monoclinic LaScNiS3 (P2_1/m, monoclinic) by PET-OMat-S (machine-learned potential) -> cell volume 237.5 Å³, number of formula units Z 2
Ag3P11 (Cm) by DFT-r2SCAN -> cell volume 575.1 Å³, number of formula units Z 2
Nb4As3Se (P-6m2) by r²SCAN+rVV10 -> cell volume 140.2 Å³, number of atoms in the cell 8
tetragonal CuNi5Al2 (I4/mmm, tetragonal) by MACE-MPA-0 (machine-learned potential) -> cell volume 183.1 Å³, number of atoms in the cell 16
orthorhombic Ti3Ga5 (Pmmm, orthorhombic) by DFT-r2SCAN -> cell volume (8 atoms) 123.6 Å³
Ba2SbBr (Fd-3m) by r²SCAN+rVV10 -> cell volume (Z = 16) 2687 Å³
zinc-blende BP (F-43m) by r²SCAN+D3(BJ)-ATM -> cell volume (Z = 4) 92.53 Å³
trigonal Pd2AuCuSn4 (P-3m1, trigonal) by DFT-HSE06 -> cell volume (8 atoms) 162.6 Å³
rhombohedral GeSi5N8 (R-3m, rhombohedral) by MACE-MPA-0 (machine-learned potential) -> cell volume (hexagonal axes, 42 atoms) 367.0 Å³
trigonal Ti2Ta (P3m1, trigonal) by EAM (force field) -> cell volume (12 atoms) 214.3 Å³, volume per atom 17.85 Å³
rhombohedral zinc indium sulfide (R3m, rhombohedral) by r²SCAN+rVV10 -> cell volume (hexagonal axes) 953.4 Å³, number of formula units Z 6, volume per atom 22.70 Å³
ScPSe2S2 (P-1) by r²SCAN+rVV10 -> cell volume (Z = 2) 285.2 Å³
MoCu3 (P63/mmc) by DFT-r2SCAN -> cell volume 101.3 Å³, number of formula units Z 2, volume per atom 12.66 Å³
cubic V3Fe3C (Fd-3m, cubic) by DFT-r2SCAN -> cell volume (112 atoms) 1280 Å³
monoclinic PbSi2N4 (Cc, monoclinic) by DFT-PBEsol -> cell volume 331.1 Å³, number of atoms in the cell 28, volume per atom 11.82 Å³
Zn2SnSe4 (I-42m) by SG4 -> cell volume 347.4 Å³, number of formula units Z 2
Ag2GeTe2S (Cmc21) by r²SCAN+SOC -> cell volume (24 atoms) 671.4 Å³
trigonal K8Li8Pb7MnF48 (P312, trigonal) by PBE0 -> cell volume 1188 Å³, number of atoms in the cell 72
orthorhombic BaCu2SeS (Pnma, orthorhombic) by r²SCAN+rVV10 -> cell volume (20 atoms) 401.4 Å³, volume per atom 20.07 Å³
orthorhombic Rb2AgNbS4 (Fddd, orthorhombic) by PET-OMat-S (machine-learned potential) -> cell volume (Z = 8) 2008 Å³
triclinic InGa3Bi4S4 (P1, triclinic) by rVV10 -> cell volume 343.5 Å³, number of formula units Z 1
Au2CuAl (Fm-3m) by DFT-r2SCAN -> cell volume (Z = 4) 241.8 Å³, volume per atom 15.11 Å³
Sr2HfPbO6 (P4/mmm) by DFT-PBE -> cell volume 149.8 Å³, number of formula units Z 1
tetragonal sodium bismuth sulfide (P4/mmm, tetragonal) by PET-MAD-S 1.6+D3(BJ) (machine-learned potential) -> cell volume (Z = 1) 89.48 Å³, volume per atom 22.37 Å³